First-principles data

At the r²SCAN level, La5IrIn2 (Pbam) shows a modulus of rigidity (G) of 15.9 GPa, an E of 42.7 GPa, a negative ratio of transverse to axial strain of 0.34, a density of 7.16 g/cm³, a bulk modulus (K) of 42.6 GPa and an elastic anisotropy index Aᵁ of 1.6.

At the r²SCAN+rVV10 level, Rb2CrF8 (Pnma) shows a modulus of rigidity (G) of 11 GPa and an E of 29 GPa.

According to r²SCAN, CsAgAlF6 (Pnma) has a modulus of rigidity (G) of 13.1 GPa, an E of 35.9 GPa, a negative ratio of transverse to axial strain of 0.37, a density of 4.61 g/cm³, a bulk modulus (K) of 45.4 GPa and an elastic anisotropy index Aᵁ of 2.9.

According to r²SCAN+D4, MoPo2 (P63/mmc) has a modulus of rigidity (G) of 24 GPa and an E of 58 GPa.